Calculated properties

compound, symmetry, functional, mixing enthalpy with respect to Amm2 Na4Ag2SbBi and Amm2 K4Ag2SbBi [meV per atom]
KNa3Ag2SbBi, "Pm, monoclinic", HSE06, 19.84